Simulation summary

Calculations on a (110) slab of Sc5Co4Ga (space group P4/mmm, tetragonal) (thickness t = 4.4 Å) with hybrid DFT (HSE06) (remark: doubtful: it includes the strain energy of another functional's geometry) yield a specific surface energy of 1.71 J/m2. Calculations on the (001) surface of LaFeSi (space group P4/nmm) (ending in La over Si) with DFT (r2SCAN) yield a specific surface energy of 0.45 J/m2. Calculations on the (11-21) surface of BeTe (space group P63mc) with r²SCAN+rVV10 (remark: may be polar) yield a specific surface energy of 0.73 J/m2. Calculations on the (10-10) surface of CrIr5 (space group P-62m) (4.1 Å film) with PBEsol+SOC yield a specific surface energy of 3.44 J/m2. Calculations on a (101) slab of LiSnSb (space group P4/nmm, tetragonal) with DFT (r2SCAN) yield a specific surface energy of 0.33 J/m2. Calculations on the (110) surface of Sc2PdAg (space group Fm-3m) (9.4 Å film) with DFT-PBEsol yield a specific surface energy of 1.28 J/m2. With r²SCAN+rVV10, we obtain for the (11-20) surface of NaMgCuF6 (space group P312) (5.1 Å film) (remark: doubtful: the run may have ended in a false, metastable or unconverged electronic or spin state) a specific surface energy of 0.92 J/m2. Calculations on a (20-21) slab of RbAg2Au3 (space group P6/mmm, hexagonal) with DFT (r2SCAN) yield a specific surface energy of 0.63 J/m2. With r²SCAN+rVV10, we obtain for a (100) slab of Si2BP (space group I-42d, tetragonal) a specific surface energy of 1.89 J/m2. Calculations on a (201) slab of W3B2 (space group P4/mbm, tetragonal) (top layer B, then W) with DFT (r2SCAN) yield a specific surface energy of 2.83 J/m2. With MACE-MPA-0 (machine-learned potential), we obtain for the (110) surface of Pb3SnSe4 (space group P4/mmm) (6.1 Å film) a specific surface energy of 0.10 J/m2. Calculations on a (11-22) slab of Ca3Cu8Sn4 (space group P6_3mc, hexagonal) with DFT (r2SCAN) yield a specific surface energy of 1.04 J/m2. With DFT (r2SCAN), we obtain for a (120) slab of Rb3AuSn4 (space group Pmmn, orthorhombic) (remark: may be polar) a specific surface energy of 0.27 J/m2. With DFT (r2SCAN), we obtain for a (100) slab of Nb6VPd (space group I4/mmm, tetragonal) (thickness t = 4.6 Å) a specific surface energy of 2.22 J/m2. Calculations on a (01-12) slab of HfTi2N3 (space group P-3m1, trigonal) with DFT (r2SCAN) yield a specific surface energy of 1.51 J/m2. With DFT (r2SCAN), we obtain for a (110) slab of L12 TiCo3 (top layer a half layer of Co, then TiCo) a specific surface energy of 2.73 J/m2. With DFT (LDA), we obtain for the (210) surface of NiInSb (space group F-43m) (no spin) a specific surface energy of 0.90 J/m2. With DFT (r2SCAN), we obtain for a (10-1) slab of Sr3CaB8O16 (space group P2, monoclinic) a specific surface energy of 0.63 J/m2. Calculations on the (100) surface of Sn2Nb2O7 (space group Iba2) with DFT (r2SCAN) (remark: may be polar) yield a specific surface energy of 1.16 J/m2. Calculations on a (100) slab of In3Al5O12 (space group Ia-3d, cubic) with DFT (r2SCAN) yield a specific surface energy of 1.73 J/m2. With DFT (r2SCAN), we obtain for a (11-20) slab of Na2Ta4O11 (space group R-3c, rhombohedral) (top layer 2 O (out of TaO2), then a half layer of O, 2 Ta, 2 O, Ta (out of TaO2) and 2 O) a specific surface energy of 1.03 J/m2. With DFT (r2SCAN), we obtain for a (321) slab of BaMg3Cd12Te16 (space group I-43m, cubic) (remark: perhaps lowered by a distortion) a specific surface energy of 0.37 J/m2. Calculations on a (100) slab of AuCd-type NbPt (thickness t = 6.9 Å) with DFT (r2SCAN) yield a specific surface energy of 2.30 J/m2. With DFT (r2SCAN), we obtain for a (221) slab of NbFe4Si2 (space group P4_2/mnm, tetragonal) a specific surface energy of 2.15 J/m2. With r²SCAN+rVV10, we obtain for a (010) slab of Ag2TeSeS2 (space group Cc, monoclinic) (top layer S, then Ag) a specific surface energy of 0.44 J/m2. Calculations on a (001) slab of V3Mn4Al (space group Pmmm, orthorhombic) with r²SCAN+rVV10 yield a specific surface energy of 2.25 J/m2. Calculations on a (001) slab of Ti6CrGa5 (space group Immm, orthorhombic) (thickness t = 18.0 Å) with DFT-PBEsol yield a specific surface energy of 1.73 J/m2. Calculations on a (010) slab of BaRu2Ge2 (space group Fddd, orthorhombic) (thickness t = 15.7 Å) with DFT (r2SCAN) yield a specific surface energy of 1.57 J/m2. Calculations on a (111) slab of C15 ZrZn2 (space group Fd-3m, cubic) with DFT (r2SCAN) yield a specific surface energy of 1.69 J/m2. Calculations on a (001) slab of Mg2BN2Br (space group C2/c, monoclinic) (thickness t = 12.2 Å) with LAK (remark: doubtful: it includes the strain energy of another functional's geometry) yield a specific surface energy of 0.60 J/m2. Calculations on a (11-20) slab of B2NP (space group R3m, rhombohedral) (thickness t = 7.3 Å) with DFT-PBEsol yield a specific surface energy of 0.56 J/m2. With r²SCAN+rVV10, we obtain for a (001) slab of SrBe11As2P6 (space group I-4m2, tetragonal) a specific surface energy of 0.90 J/m2.